DFT results

Q: What does r2SCAN with the gap of HSE06, with independent particles give for orthorhombic copper scandium tin sulfide CuScSnS₃ (Cmc2₁, no. 36)?
A: The highest principal refractive index at 1310 nm is 3.09.